crystal; space group; functional; volume [Å^3/atom]
monoclinic cesium rubidium gold arsenide CsRb2Au3As2; C2/m, no. 12; PBEsol; 29.9
hexagonal Cs4Na2PAs; P-6m2, no. 187; r2SCAN; 39.9
monoclinic lithium barium uranium sulfide Li2Ba2US5; C2/m, no. 12; r2SCAN; 24.6
rhombohedral sodium lithium indium chloride Na2LiInCl6; R3, no. 146; r²SCAN+D3(BJ)-ATM; 24.4